r²SCAN predicts that lanthanum palladium silicide (La₂Pd₆Si) (Immm, orthorhombic) has a ΔE_hull of 15 meV atom⁻¹, an atomisation energy per atom of 5.01 eV atom⁻¹, an electronic density of states at the Fermi level N(EF) of 0.24 per eV per atom, a bare electronic specific heat coefficient γ of 5.13 mJ/(mol K²) and a D_calc of 9.25 g/cm³. r²SCAN+rVV10 gives cubic perovskite Cl₃CsHg a ΔE_hull of 7 meV atom⁻¹, an atomisation energy per atom of 2.59 eV atom⁻¹, an electronic density of states at the Fermi level N(EF) of 0.04 per eV per atom, a bare electronic specific heat coefficient γ of 0.45 mJ/(mol K²), a D_calc of 4.96 g/cm³ and a heat of formation with spin-orbit effects included of -1.489 eV atom⁻¹. r²SCAN+U+rVV10 predicts that silver nickel bromide (Ag₆NiBr₁₂) (R3̄, rhombohedral) has a ΔE_hull of 53 meV atom⁻¹, an electronic density of states at the Fermi level N(EF) of 0.48 per eV per atom, a bare electronic specific heat coefficient γ of 21.3 mJ/(mol K²) and a D_calc of 5.57 g/cm³. r²SCAN predicts that NbPd₂Cu₂ intermetallic (C2/m, monoclinic) has a ΔE_hull of 38 meV atom⁻¹, an atomisation energy per atom of 4.71 eV atom⁻¹, an electronic density of states at the Fermi level N(EF) of 0.33 per eV per atom, a bare electronic specific heat coefficient γ of 3.85 mJ/(mol K²) and a D_calc of 10.22 g/cm³. r²SCAN gives KNa2RhF8 (P2/m) a ΔE_hull of 72 meV atom⁻¹, an atomisation energy per atom of 3.58 eV atom⁻¹, an electronic density of states at the Fermi level N(EF) of 0.38 per eV per atom, a bare electronic specific heat coefficient γ of 10.8 mJ/(mol K²) and a D_calc of 3.20 g/cm³. r²SCAN gives Mg5PtIn (P4/mmm) a ΔE_hull of 1 meV atom⁻¹, an atomisation energy per atom of 2.78 eV atom⁻¹, an electronic density of states at the Fermi level N(EF) of 0.33 per eV per atom, a bare electronic specific heat coefficient γ of 5.53 mJ/(mol K²), a D_calc of 4.88 g/cm³ and a heat of formation with spin-orbit effects included of -0.398 eV atom⁻¹. r²SCAN+rVV10 predicts that GeLa₄Sb₂Te (P2/m, monoclinic) has a ΔE_hull of 25 meV atom⁻¹, an atomisation energy per atom of 5.12 eV atom⁻¹, an electronic density of states at the Fermi level N(EF) of 0.14 per eV per atom, a bare electronic specific heat coefficient γ of 2.56 mJ/(mol K²), a D_calc of 6.18 g/cm³ and a heat of formation with spin-orbit effects included of -1.487 eV atom⁻¹. r²SCAN+rVV10 gives GeTeTi (P4/nmm, tetragonal) a ΔE_hull of 0.0 meV atom⁻¹, an atomisation energy per atom of 4.47 eV atom⁻¹, an electronic density of states at the Fermi level N(EF) of 0.25 per eV per atom, a bare electronic specific heat coefficient γ of 1.77 mJ/(mol K²), a D_calc of 6.62 g/cm³ and a heat of formation with spin-orbit effects included of -0.643 eV atom⁻¹. r²SCAN gives Sr₂PdGa₇ intermetallic (P4̄m2, tetragonal) a ΔE_hull of 22 meV atom⁻¹, an atomisation energy per atom of 3.30 eV atom⁻¹, an electronic density of states at the Fermi level N(EF) of 0.31 per eV per atom, a bare electronic specific heat coefficient γ of 7.3 mJ/(mol K²) and a D_calc of 6.23 g/cm³. r²SCAN predicts that ordered Hf₀.₅Ti₀.₅Ag (P4mm, tetragonal) has a ΔE_hull of 17 meV atom⁻¹, an atomisation energy per atom of 4.26 eV atom⁻¹, an electronic density of states at the Fermi level N(EF) of 0.59 per eV per atom, a bare electronic specific heat coefficient γ of 2.78 mJ/(mol K²), a D_calc of 10.11 g/cm³ and a heat of formation with spin-orbit effects included of -0.069 eV atom⁻¹. r²SCAN gives yttrium germanide (YGe₂) (Cmmm, orthorhombic) a ΔE_hull of 75 meV atom⁻¹, an atomisation energy per atom of 4.57 eV atom⁻¹, an electronic density of states at the Fermi level N(EF) of 0.28 per eV per atom, a bare electronic specific heat coefficient γ of 1.98 mJ/(mol K²) and a D_calc of 6.07 g/cm³. r²SCAN gives HfPd₂Au₂ intermetallic (C2/m, monoclinic) a ΔE_hull of 5 meV atom⁻¹, an atomisation energy per atom of 4.90 eV atom⁻¹, an electronic density of states at the Fermi level N(EF) of 0.43 per eV per atom, a bare electronic specific heat coefficient γ of 5.05 mJ/(mol K²), a D_calc of 15.58 g/cm³ and a heat of formation with spin-orbit effects included of -0.627 eV atom⁻¹. r²SCAN gives Mg₂ZrRh₃ intermetallic (P4/mmm, tetragonal) a ΔE_hull of 43 meV atom⁻¹, an atomisation energy per atom of 4.96 eV atom⁻¹, an electronic density of states at the Fermi level N(EF) of 0.30 per eV per atom, a bare electronic specific heat coefficient γ of 4.26 mJ/(mol K²) and a D_calc of 7.84 g/cm³. r²SCAN predicts that calcium gallium germanide (CaGa₂Ge₂) (P3̄m1, trigonal) has a ΔE_hull of 35 meV atom⁻¹, an atomisation energy per atom of 3.48 eV atom⁻¹, an electronic density of states at the Fermi level N(EF) of 0.14 per eV per atom, a bare electronic specific heat coefficient γ of 1.70 mJ/(mol K²) and a D_calc of 4.98 g/cm³. r²SCAN predicts that hafnium copper phosphide (Hf₆CuP₂) (P6̄2m, hexagonal) has a ΔE_hull of 63 meV atom⁻¹, an atomisation energy per atom of 6.15 eV atom⁻¹, an electronic density of states at the Fermi level N(EF) of 0.66 per eV per atom, a bare electronic specific heat coefficient γ of 13.95 mJ/(mol K²), a D_calc of 12.17 g/cm³ and a heat of formation with spin-orbit effects included of -0.727 eV atom⁻¹. r²SCAN gives titanium copper carbide (Ti₄CuC₃) (P6₃/mmc, hexagonal) a ΔE_hull of 83 meV atom⁻¹, an atomisation energy per atom of 6.43 eV atom⁻¹, an electronic density of states at the Fermi level N(EF) of 0.47 per eV per atom, a bare electronic specific heat coefficient γ of 8.96 mJ/(mol K²) and a D_calc of 5.24 g/cm³.